With rev-vdW-DF2, we obtain for PbIBr [P2$_{1}$/m] a cell volume V of 233.9 Å³ and a number of formula units Z of 2.

With DFT-PBEsol, we obtain for RbIBr2 [R-3m] a cell volume V (hexagonal axes) of 438.1 Å³, a number of formula units Z of 3 and a volume per atom of 36.51 Å³.